Computed values

Compound  Space group  Case  Theory  Remark  Result
MnFe₅Ni₆  C2/m  (100) slab, 6.1 Å thick layer  r2SCAN  -  N(E) within ~0.2 eV of E_F 0.826 states/eV per atom; spin polarization around the Fermi energy -67.23 %; largest atomic spin magnetic moment 3.565 μ_B
Nb4Ga3  P6/mmm  -  r2SCAN  -  N(E) within ~0.2 eV of E_F 0.757 states/eV per atom; polycrystalline shear modulus in the Voigt-Reuss-Hill approximation 77.84 GPa; VRH-averaged elastic modulus E 202.8 GPa; stiffness matrix element C11 256.4 GPa; stiffness matrix element C12 142.7 GPa; stiffness matrix element C13 100.0 GPa
Zn4Al  -  (10-11) film, about 10 Å thick ({733} on the underlying cubic axes)  r2SCAN  doubtful  N(E) within ~0.2 eV of E_F 0.294 states/eV per atom
Mn₂FeGe₃  Cmmm  -  HSE06  -  N(E) within ~0.2 eV of E_F 0.295 states/eV per atom; spin polarization around the Fermi energy 2.44 %; largest atomic spin magnetic moment 3.918 μ_B
ZrCu3S4  P-43m  -  r2SCAN  -  N(E) within ~0.2 eV of E_F 1.032 states/eV per atom
Pb₂SiGe₃  Cm  at p = 2 GPa  PBEsol  -  N(E) within ~0.2 eV of E_F 0.101 states/eV per atom
Pt₂CdB  P3̄m1  -  vdW-DF-cx  -  N(E) within ~0.2 eV of E_F 0.230 states/eV per atom; ⟨v_F⟩ 6.713 10⁵ m/s
CuSnSb₂  I4̄2d  (110) slab, 10.9 Å thick layer  HSE06  -  N(E) within ~0.2 eV of E_F 0.246 states/eV per atom
Sr₂CuZn  Amm2  with the lattice vectors of Sr₂IrZn  vdW-DF2  -  N(E) within ~0.2 eV of E_F 0.642 states/eV per atom; ⟨v_F⟩ 4.149 10⁵ m/s
BaIrPdIn₂  P4/nmm  (100) slab, 4.7 Å thick layer  r2SCAN+SOC  doubtful  N(E) within ~0.2 eV of E_F 0.477 states/eV per atom
CoMoCu  P4/nmm  on the lattice of TiMoCu  PBEsol  -  N(E) within ~0.2 eV of E_F 0.825 states/eV per atom
hcp ruthenium  -  -  MS-PBEl  -  N(E) within ~0.2 eV of E_F 0.759 states/eV per atom; ⟨v_F⟩ 6.742 10⁵ m/s